Computed values

ZrV2S3Se3 in P3m1 / r2SCAN+D3(BJ) / cell volume (Z = 1): 186.2 Å³
Ta7Cr6 in R-3m / r2SCAN / unit cell volume (hexagonal axes): 589.7 Å³ / number of atoms in the cell: 39
cubic copper in P4_132, #213 / PBE / volume of the conventional unit cell (20 atoms): 246.3 Å³
cubic B4SbP3 in P-43m, #215 / PET-OMAD-S+D3(BJ) (machine-learned potential) / unit cell volume (8 atoms): 100.9 Å³ / volume per atom: 12.61 Å³
triclinic tungsten thiotetrabromide in P-1, #2 / r2SCAN+D3(BJ) / unit cell volume (Z = 2): 353.0 Å³ / volume per atom: 29.41 Å³
CaAlO(BO3) in Ccc2 / r2SCAN / conventional cell volume (Z = 8): 723.5 Å³
LiLa2CuO2Te2 in P-4m2 / r2SCAN / unit cell volume: 167.2 Å³ / number of formula units Z: 1
Ga4Si3GeO14 in R-3m / PBEsol / volume of the unit cell (hexagonal axes): 597.2 Å³ / number of atoms in the cell: 66
rhombohedral Y2PtPdBi2 in R3m, #160 / PET-MAD-S 1.6 (machine-learned potential) / unit-cell volume (hexagonal axes): 448.6 Å³ / number of atoms in the cell: 18 / volume per atom: 24.92 Å³
Y4MgCu3 in Pmmm / r2SCAN / volume of the unit cell (8 atoms): 178.0 Å³ / volume per atom: 22.25 Å³
hexagonal LaZnAs in P6_3/mmc, #194 / r2SCAN / unit-cell volume: 135.1 Å³ / number of formula units Z: 2
tetragonal Cr3Pt5 in P4/mmm, #123 / PBEsol (remark: doubtful: it relaxed to a cell whose proportions differ from the given one's by over 8%) / volume of the unit cell (8 atoms): 108.8 Å³
tetragonal MnPtSb in P4_2/mmc, #131 / PBEsol / unit cell volume: 119.5 Å³ / number of atoms in the cell: 6
palmierite-type Ba3Nb2O8 in R-3m, #166 / HSE06 / cell volume V (hexagonal axes): 682.5 Å³ / number of formula units Z: 3
monoclinic zinc metagermanate in C2/m, #12 / rigid-ion Morse (force field) / volume of the conventional unit cell (20 atoms): 216.1 Å³
triclinic LiCuGa2SeS3 in P1, #1 / HSE06 / cell volume V (8 atoms): 161.3 Å³